Computed values

Al1 Ca1 Pd2 (R3̄m) | DFT-r2SCAN | formation energy per atom: -0.8 eV atom⁻¹
F6 Ga1 Y1 (C2/m) | r²SCAN+rVV10 | electric field gradient Vzz at Y: 13.0 ×10²¹ V/m² | EFG asymmetry parameter η at the Y site: 0.58 | electric field gradient Vzz at Ga: 2.99 ×10²¹ V/m² | EFG asymmetry parameter η at the Ga site: 0.19 | Ga quadrupolar coupling constant CQ (absolute value): 12.4 MHz | frequency of the uppermost Ga NQR line: 6.21 MHz
chromium arsenate (Cmcm) | r²SCAN+U | electron m* (∥ a): 0.92 m0 | electron effective mass along [010]: 1.1 m0 | electron effective mass along [001]: 1.2 m0
K4 P2 Pt1 S8 (P1̄) | r²SCAN+rVV10 | electron effective mass m*: 1.80 m0
As1 Rh1 Te1 (P2₁3) | DFT-r2SCAN | density: 8.50 g/cc | energy relative to the most stable decomposition products: 8 meV atom⁻¹ | E_coh: 4.08 eV atom⁻¹; vs observed: As1 Rh1 Te1 (pyrite-type derivative): density 8.66 g/cm³ (298 K, X-ray density)
θ-Al2O3 (C2/m), F on O's site next to Hf on Al's site | DFT-HSE06 | defect magnetic moment μ in the q = +2 state: 0 μB | defect magnetic moment μ in the q = 0 state: 0 μB | defect magnetic moment μ in the q = -1 state: 1 μB | defect magnetic moment μ in the q = -2 state: 0 μB
V2MoCo (P4/mmm) | r²SCAN + spin-orbit coupling | magnetization due to electron spin: 0.28 T
Cu6 In1 (R3̄) | DFT-r2SCAN (remark: metallic, and in good metals electrons carry most of the heat) | bulk-to-shear modulus ratio: 4.80 | longitudinal speed of sound: 4.35 km s⁻¹ | shear sound velocity: 1.76 km s⁻¹ | average speed of sound: 1.99 km s⁻¹ | Debye temperature: 252 K | minimum phonon thermal conductivity: 0.79 W/m·K